Calculated properties

1. InBPSb [#11]: OFR2 cell volume (8 atoms) 168.1 Å³
2. In5Ga2P4As3 [R3m]: PET-OMat-S (machine-learned potential) volume of the unit cell (hexagonal axes) 1100 Å³, number of atoms in the cell 42
3. SnSiO₄ [#65]: SevenNet-0 (machine-learned potential) unit cell volume 122.8 Å³, number of formula units Z 2, volume per atom 10.24 Å³
4. Cd4SiS6 [Cc]: hybrid DFT (HSE06) volume of the unit cell (Z = 4) 1042 Å³, volume per atom 23.68 Å³
5. chalcopyrite ZnGeAs₂: PET-OMat-S (machine-learned potential) unit cell volume 376.8 Å³, number of formula units Z 4
6. W2NiAl3 [R-3m]: DFT (r2SCAN) cell volume V (hexagonal axes) 244.9 Å³, number of atoms in the cell 18
7. LaAsO₄ [#141]: DFT (PBE) unit cell volume 369.4 Å³, number of formula units Z 4, volume per atom 15.39 Å³
8. NaGa3 [I-4m2]: DFT (r2SCAN) unit cell volume (8 atoms) 182.8 Å³, volume per atom 22.85 Å³
9. Si₅Ge₁₁ [#156]: PET-OMat-S (machine-learned potential) cell volume V 362.1 Å³, number of formula units Z 1
10. ZrNbN₂ [#123]: DFT (r2SCAN) volume of the unit cell (4 atoms) 45.53 Å³, volume per atom 11.38 Å³
11. Cu₂GeS₂Se [#44]: SevenNet-0 (machine-learned potential) cell volume 238.9 Å³, number of formula units Z 2
12. Y₄ZrN₅ [#87]: r2SCAN+rVV10 cell volume 278.0 Å³, number of atoms in the cell 20
13. ScPb2SbO6 [Fm-3m]: DFT (PBE) unit cell volume (40 atoms) 548.4 Å³, volume per atom 13.71 Å³
14. PdBr₂F [#71]: HSE06+D3 unit cell volume (8 atoms) 169.6 Å³
15. LiAg2Si [Fm-3m]: hybrid DFT (HSE06) unit-cell volume (Z = 4) 245.2 Å³
16. ScAl₃N₄ [#215]: MACE-MPA-0 (machine-learned potential) unit-cell volume (8 atoms) 92.82 Å³